First-principles data

At the r2SCAN meta-GGA level, Zr3Cr8Al [No. 1] shows a mean atoms-in-molecules (AIM) charge on Zr of 1.16 e, a mean atoms-in-molecules (AIM) charge on Cr of -0.43 e and a mean atoms-in-molecules (AIM) charge on Al of -0.02 e.
According to r2SCAN meta-GGA, AgBi2IrO6 [No. 146] has a mean atoms-in-molecules (AIM) charge on Ag of 0.66 e, a mean atoms-in-molecules (AIM) charge on Bi of 2.02 e, a mean atoms-in-molecules (AIM) charge on Ir of 1.82 e and a mean atoms-in-molecules (AIM) charge on O of -1.09 e.
According to r2SCAN meta-GGA, Sc4BiAs2 [No. 63] has a mean atoms-in-molecules (AIM) charge on Sc of 1.42 e, a mean atoms-in-molecules (AIM) charge on Bi of -1.75 e and a mean atoms-in-molecules (AIM) charge on As of -1.96 e.
At the r2SCAN meta-GGA level, K3Ag(SCN)4 [P21/c] shows a mean atoms-in-molecules (AIM) charge on K of 0.87 e, a mean atoms-in-molecules (AIM) charge on Ag of 0.44 e, a mean atoms-in-molecules (AIM) charge on C of 0.56 e, a mean atoms-in-molecules (AIM) charge on N of -1.41 e and a mean atoms-in-molecules (AIM) charge on S of 0.09 e.
At the r2SCAN meta-GGA level, Y3Pd2AgIn3 [No. 189] shows a mean atoms-in-molecules (AIM) charge on Y of 1.68 e, a mean atoms-in-molecules (AIM) charge on Pd of -1.52 e, a mean atoms-in-molecules (AIM) charge on Ag of -0.88 e and a mean atoms-in-molecules (AIM) charge on In of -0.37 e.
At the r2SCAN meta-GGA level, Zr6FeAg2 [No. 189] shows a mean atoms-in-molecules (AIM) charge on Zr of 0.83 e, a mean atoms-in-molecules (AIM) charge on Fe of -1.95 e and a mean atoms-in-molecules (AIM) charge on Ag of -1.52 e.
At the r2SCAN meta-GGA level, YZr2N3 [No. 139] shows a mean atoms-in-molecules (AIM) charge on Y of 1.87 e, a mean atoms-in-molecules (AIM) charge on Zr of 2.01 e and a mean atoms-in-molecules (AIM) charge on N of -1.96 e.
At the r2SCAN meta-GGA level, BaYPd2As2 [P-3m1] shows a mean atoms-in-molecules (AIM) charge on Ba of 1.31 e, a mean atoms-in-molecules (AIM) charge on Y of 1.85 e, a mean atoms-in-molecules (AIM) charge on Pd of -0.65 e and a mean atoms-in-molecules (AIM) charge on As of -0.93 e.